DFT results

Calculations on trigonal GdHBrCl (space group P-3m1, No. 164) with r2SCAN+rVV10 yield a quadrupole coupling size (H) of 0.035 MHz, a highest NQR line (H) of 0.026 MHz, a field gradient Vzz (Br) of 4.08 ×10²¹ V/m², a field gradient's asymmetry (Br) of 0.00, a quadrupole coupling size (Br) of 30.5 MHz and a highest NQR line (Br) of 15.2 MHz.
Calculations on La2NiCu3Sn4 (space group P-4m2) with r²SCAN yield a quadrupole coupling size (Ni) of 3.11 MHz and a highest NQR line (Ni) of 1.55 MHz.
Calculations on rhombohedral Pb2LaSbO6 (space group R-3, No. 148) with r²SCAN yield a quadrupole coupling size (O) of 3.77 MHz and a highest NQR line (O) of 1.07 MHz.
Calculations on La2CuHfS5 (space group Cmc21) with r²SCAN yield a quadrupole coupling size (Hf) of 930 MHz and a highest NQR line (Hf) of 199 MHz.
Calculations on rhombohedral LaZrAs2 (space group R-3m, No. 166) with r²SCAN yield a quadrupole coupling size (Zr) of 7.92 MHz, a highest NQR line (Zr) of 2.38 MHz, a field gradient Vzz (As) of -0.71 ×10²¹ V/m², a field gradient's asymmetry (As) of 0.00, a quadrupole coupling size (As) of 5.34 MHz and a highest NQR line (As) of 2.67 MHz.
Calculations on monoclinic Na2ScMoO4 (space group P2/m, No. 10) with r2SCAN+U yield a quadrupole coupling size (Mo) of 0.774 MHz and a highest NQR line (Mo) of 0.209 MHz.
With r²SCAN, we obtain for monoclinic BiCdS2Br (space group C2/m, No. 12) a quadrupole coupling size (Br) of 108 MHz and a highest NQR line (Br) of 53.9 MHz.
With r2SCAN+U+rVV10, we obtain for monoclinic NH4Co(HCO2)Cl2 (space group C2/c, No. 15) a quadrupole coupling size (Co) of 92.8 MHz, a highest NQR line (Co) of 19.5 MHz, a field gradient Vzz (C) of 4.33 ×10²¹ V/m², a field gradient's asymmetry (C) of 0.66, a field gradient Vzz (O) of -11.3 ×10²¹ V/m² and a field gradient's asymmetry (O) of 0.71.
Calculations on KNaYCl5 (space group C2/c) with r2SCAN+rVV10 yield a quadrupole coupling size (Na) of 1.70 MHz, a highest NQR line (Na) of 0.863 MHz, a field gradient Vzz (Y) of 4.82 ×10²¹ V/m² and a field gradient's asymmetry (Y) of 0.71.
With r2SCAN+U, we obtain for tetragonal SrLaCrO4 (space group I4mm, No. 107) a quadrupole coupling size (La) of 65.7 MHz, a highest NQR line (La) of 14.1 MHz, a field gradient Vzz (Cr) of 3.26 ×10²¹ V/m², a field gradient's asymmetry (Cr) of 0.00, a quadrupole coupling size (Cr) of 11.8 MHz and a highest NQR line (Cr) of 5.92 MHz.
With r²SCAN, we obtain for Ca2RuGaN (space group P4/mmm) a quadrupole coupling size (Ru) of 184 MHz, a highest NQR line (Ru) of 55.1 MHz, a field gradient Vzz (Ga) of -3.37 ×10²¹ V/m², a field gradient's asymmetry (Ga) of 0.00, a quadrupole coupling size (Ga) of 13.9 MHz and a highest NQR line (Ga) of 6.96 MHz.
With r²SCAN, we obtain for tetragonal Ba2Au7Sb (space group P-4m2, No. 115) a quadrupole coupling size (Sb) of 301 MHz and a highest NQR line (Sb) of 90.2 MHz.
With r²SCAN, we obtain for hexagonal MgAg6Al6 (space group P6/mmm, No. 191) a quadrupole coupling size (Al) of 1.60 MHz and a highest NQR line (Al) of 0.444 MHz.
Calculations on tetragonal Ba4Bi2S (space group I4/mmm, No. 139) with r2SCAN+rVV10 yield a quadrupole coupling size (S) of 8.36 MHz and a highest NQR line (S) of 4.18 MHz.
Calculations on tetragonal Ta3Nb4In (space group P4/mmm, No. 123) with r²SCAN yield a quadrupole coupling size (In) of 11.2 MHz and a highest NQR line (In) of 1.87 MHz.
With r2SCAN+rVV10, we obtain for triclinic C22H16Cl2CuN8O8 (space group P-1, No. 2) a quadrupole coupling size (Cl) of 1.78 MHz and a highest NQR line (Cl) of 0.935 MHz.
Calculations on triclinic C15H11BrN2O (space group P-1, No. 2) with r2SCAN+rVV10 yield a quadrupole coupling size (Br) of 569 MHz and a highest NQR line (Br) of 285 MHz.
Calculations on monoclinic Cs4HBrCl2 (space group P2/m, No. 10) with r2SCAN+rVV10 yield a quadrupole coupling size (Br) of 3.74 MHz and a highest NQR line (Br) of 1.89 MHz.
With r²SCAN, we obtain for monoclinic HfZrTiNi2Pd2As4 (space group Pm, No. 6) a quadrupole coupling size (Zr) of 21.1 MHz, a highest NQR line (Zr) of 5.86 MHz, a field gradient Vzz (Ti) of -1.50 ×10²¹ V/m², a field gradient's asymmetry (Ti) of 0.11, a quadrupole coupling size (Ti) of 8.96 MHz and a highest NQR line (Ti) of 1.92 MHz.
Calculations on Cs2RbAl3F12 (space group R-3m) with r²SCAN yield a quadrupole coupling size (Rb) of 3.63 MHz, a highest NQR line (Rb) of 1.82 MHz, a field gradient Vzz (Al) of -3.25 ×10²¹ V/m², a field gradient's asymmetry (Al) of 0.08, a quadrupole coupling size (Al) of 11.5 MHz and a highest NQR line (Al) of 3.45 MHz.
Calculations on LaNiAl4 (space group Pmma) with r²SCAN yield a quadrupole coupling size (Ni) of 7.32 MHz and a highest NQR line (Ni) of 3.67 MHz.
Calculations on LaCuSn (space group P63/mmc) with r²SCAN yield a quadrupole coupling size (Cu) of 36.1 MHz, a highest NQR line (Cu) of 18.1 MHz, a field gradient Vzz (Sn) of -3.04 ×10²¹ V/m² and a field gradient's asymmetry (Sn) of 0.00.
With r²SCAN, we obtain for tetragonal ZrCrSi (space group I4/mmm, No. 139) a quadrupole coupling size (Cr) of 0.509 MHz, a highest NQR line (Cr) of 0.271 MHz, a field gradient Vzz (Si) of 0.57 ×10²¹ V/m² and a field gradient's asymmetry (Si) of 0.00.
With r²SCAN, we obtain for monoclinic Na2ReF7 (space group C2/c, No. 15) a quadrupole coupling size (Re) of 854 MHz and a highest NQR line (Re) of 244 MHz.
With r²SCAN, we obtain for MgCu6Ge2 (space group P4/mmm) a quadrupole coupling size (Ge) of 17.9 MHz and a highest NQR line (Ge) of 2.99 MHz.
Calculations on tetragonal Sc2MgIr (space group P4/mmm, No. 123) with r²SCAN yield a quadrupole coupling size (Mg) of 3.77 MHz and a highest NQR line (Mg) of 1.13 MHz.
Calculations on rhombohedral Y2SeBr2 (space group R-3m, No. 166) with r2SCAN+rVV10 yield a quadrupole coupling size (Br) of 5.40 MHz and a highest NQR line (Br) of 2.70 MHz.
Calculations on Gd2Ti2O7 (space group C2/m) with r²SCAN yield a quadrupole coupling size (Ti) of 20.4 MHz and a highest NQR line (Ti) of 4.32 MHz.
With r²SCAN, we obtain for hexagonal Sc6MgBi2 (space group P-62m, No. 189) a quadrupole coupling size (Bi) of 68.7 MHz and a highest NQR line (Bi) of 11.5 MHz.
With r²SCAN, we obtain for Hf2ZrGeO8 (space group I-42m) a quadrupole coupling size (Zr) of 31.5 MHz, a highest NQR line (Zr) of 9.46 MHz, a field gradient Vzz (Ge) of 4.71 ×10²¹ V/m², a field gradient's asymmetry (Ge) of 0.00, a quadrupole coupling size (Ge) of 22.3 MHz and a highest NQR line (Ge) of 3.72 MHz.
Calculations on cubic BaNiAl (space group P213, No. 198) with r²SCAN yield a quadrupole coupling size (Ni) of 15.7 MHz, a highest NQR line (Ni) of 7.84 MHz, a field gradient Vzz (Al) of 3.40 ×10²¹ V/m², a field gradient's asymmetry (Al) of 0.00, a quadrupole coupling size (Al) of 12.1 MHz and a highest NQR line (Al) of 3.62 MHz.
With r²SCAN, we obtain for tetragonal MgNi4Si2 (space group I4/mcm, No. 140) a quadrupole coupling size (Ni) of 16.8 MHz, a highest NQR line (Ni) of 8.66 MHz, a field gradient Vzz (Si) of 2.93 ×10²¹ V/m² and a field gradient's asymmetry (Si) of 0.06.